Calculated properties

| formula | symmetry | case | functional | remark | result |
|---|---|---|---|---|---|
| Mo₂GaC(0001) [P6₃/mmc]/CaMg₂Sb₂(0001) [P3̄m1] | - | - | r2SCAN+rVV10 | - | shortest interatomic distance across the interface 2.70 Å; interface dipole potential step ΔV 1.85 eV |
| TiSiO4 | F-43m | Al on Si's site, in the growth that favours it most | r2SCAN with HSE06 band edges | further charges may be stable | energy of formation for net charge 0 with the electron chemical potential at the VBM 1.92 eV; energy of formation for net charge -1 with the electron chemical potential at the VBM 3.67 eV |